Q: What does DFT-PBEsol give for orthorhombic HfNi2Sc3 in Fmm2, #42?
A: The unit cell volume (24 atoms) is 434.3 Å³.

Task: estimate the r2SCAN+U result for monoclinic Li2Mn3O6 in C2/m, #12.
Answer: unit cell volume (22 atoms) 206.8 Å³ and volume per atom 9.400 Å³

Task: estimate the MACE-MPA-0 (machine-learned potential) result for cubic MgO4Ti2 in Fd-3m, #227.
Answer: unit cell volume (Z = 8) 621.2 Å³

Q: What does DFT-r2SCAN give for monoclinic Al8As4GaInSb6 in Pm, #6?
A: The unit cell volume is 544.6 Å³, the number of formula units Z is 1 and the volume per atom is 27.23 Å³.

Task: estimate the DFT-r2SCAN result for tetragonal AgCl6LiPd in P42nm, #102.
Answer: unit cell volume 400.9 Å³ and number of atoms in the cell 18

Task: estimate the DFT-HSE06 result for HfTi2O in Cmmm.
Answer: unit cell volume 115.5 Å³ and number of formula units Z 2

Task: estimate the SG4 result for CaPbTe2 in P4/mmm.
Answer: unit cell volume 129.3 Å³ and number of formula units Z 1

Q: What does DFT-PBEsol give for orthorhombic GeSi2Sn in Fmm2, #42?
A: The unit cell volume is 404.4 Å³ and the number of formula units Z is 4.

Task: estimate the MACE-MPA-0 (machine-learned potential) result for Cs2PdBr4 in I4/mmm.
Answer: unit cell volume (14 atoms) 644.1 Å³

Task: estimate the DFT-r2SCAN result for tetragonal Al2CoCu2 in I4/mmm, #139.
Answer: unit cell volume 119.4 Å³ and number of formula units Z 2

Q: What does PET-OMAD-S (machine-learned potential) give for monoclinic Ca2CdMg3Sb4 in Cm, #8?
A: The unit cell volume is 553.4 Å³ and the number of formula units Z is 2.

Task: estimate the SevenNet-l3i5 (machine-learned potential) result for perovskite BaO3Sn.
Answer: unit cell volume 73.43 Å³ and number of formula units Z 1